DFT results

* Ba2Au4ZnGe3 (P-4m2): r²SCAN interband ε2 (3 eV) 10, interband ε2 (5 eV) 5.8
* W(110)/wurtzite-structured ZnO(10−10) interface: r2SCAN+rVV10 (remark: this method failed a lab check: a work of adhesion's change between two substrates) work of separation 2.36 J/m², work of adhesion (at most twice the metal's surface energy) 2.36 J/m², contact angle 113 degrees
* Ba(ClO4)2·3H2O (P63/m): r²SCAN bulk modulus 28 GPa
* TeBr (C2/m): HSE06@PBE calculated band gap 1.40 eV
* Zr2Mn5Sn3 (P4mm): r²SCAN largest atomic moment 4.00 μB, magnetisation 0.69 T, size of the spin polarisation at Fermi level 17 %, lead of parallel spins over the best other order -94 meV per magnetic atom
* Mg2TiPd9 (P4/mmm), Sc incorporated on the Ti sublattice (Sc_Ti), 1 out of 4: rev-vdW-DF2 density of states within about 0.4 eV of the Fermi level 0.853 states/eV per atom
* Nb2Co (I4/mcm): r²SCAN bulk modulus 210 GPa
* In2Al5Sb6As (R3m): PBEsol volume 29.8 Å³ per atom